Calculated properties

r2SCAN's bands fitted to HSE06's (with spin-orbit coupling) run on ordered Sn₀.₅Ge₀.₅Te (R3m, No. 160), temperature: 600, bands: hse06, carriers: holes, doping: 19 finished: E_g of the adopted band structure in HSE06 with spin-orbit interaction = 0.45 eV
r2SCAN's bands fitted to HSE06's (with spin-orbit coupling) run on Bi₂SnSe₄ (R-3m, No. 166) finished: E_g of the adopted band structure in HSE06 with spin-orbit interaction = 0.07 eV